orthorhombic Sr₃Al₂Si₂ (Immm, orthorhombic) by r²SCAN → reflectivity (450 nm) 42 %, reflectivity (550 nm) 43 %, reflectivity (633 nm) 40 %, reflectivity (650 nm) 40 %